DFT results

Compound, Space group, Method, Separation of the two highest valence bands in the VBM spin channel [eV]
CsCuNpSe3, #63, r2SCAN+rVV10, 0.02
T-La2CuO4, I4/mmm, DFT (r2SCAN), 0.26
NaCuPO4, #14, DFT (r2SCAN), 0.58
Rb3TlPu2O9, #164, DFT (r2SCAN), 0.83